## film of Mn2Au(001) (I4/mmm) on BaMg2As2(0001) (P-3m1)
r2SCAN+rVV10 with HSE06 band edges results
remark: this method failed a lab check: a barrier's change between two metals on one substrate
electron barrier: 0.46 eV
hole barrier: 1.12 eV

## InAlAs2(110) covered by Ta
r2SCAN with HSE06 band edges results
remark: this method failed a lab check: a barrier's change between two contacts on one III–V crystal; this method failed a lab check: a barrier's change between two nitrides or other such compounds on Si or Ge
electron barrier: 0.661 eV
hole barrier: 0.699 eV

## film of Zr3Te(110) (I-4) on CdP2(100) (Pna21)
r2SCAN+rVV10 with HSE06 band edges results
remark: this method failed a lab check: a barrier's change between two metals on one substrate
electron barrier: 1.28 eV
hole barrier: 0.83 eV

## film of Mo(110) (Im-3m) on YPO4(100) (I41/amd), lattice match 2
r2SCAN+rVV10 with HSE06 band edges results
remark: this method failed a lab check: a barrier's change between two metals on one substrate
electron barrier: 3.28 eV
hole barrier: 4.59 eV